When monoclinic TcNiO5 (C2/c) is calculated with HSE06 hybrid DFT, the calculated bandgap is 2.2 eV.
When monoclinic Ti2Zr (C2/m) is calculated with r2SCAN meta-GGA, the calculated bandgap is 0.0 eV.